Simulation summary

Q: What does r²SCAN give for Cu2ZnSnSeS3 in P1?
A: The shear modulus is 31 GPa and the Young's modulus is 81 GPa.

Q: What does r²SCAN give for Hf2Be17 in P6_3/mmc?
A: The shear modulus is 158 GPa, the Young's modulus is 340 GPa, the Poisson ratio is 0.08, the density is 4.83 g/cm³, the hydrostatic bulk modulus is 133 GPa and the universal anisotropy index is 0.01.
In experiments on Hf2Be17 (rhombohedral, R-3m), the density is 4.78 g/cm³ (X-ray density).